Compound & Space group & Theory & Result \\
\hline
monoclinic Sn3Ga5Ba2 & C2/c, no. 15 & r²SCAN & single-crystal elastic constant C44 28.9 GPa; single-crystal elastic constant C55 15.1 GPa; single-crystal elastic constant C66 35.7 GPa; single-crystal elastic constant C15 11.1 GPa; single-crystal elastic constant C25 -2.7 GPa; single-crystal elastic constant C35 -9.2 GPa \\
tetragonal SnP (tin monophosphide) & P4/mmm, no. 123 & r²SCAN & principal component of the electric field gradient at the tin site -16.5 ×10²¹ V/m²; EFG asymmetry parameter η at the Sn site 0.00; principal component of the electric field gradient at the phosphorus site 2.85 ×10²¹ V/m²; EFG asymmetry parameter η at the P site 0.00 \\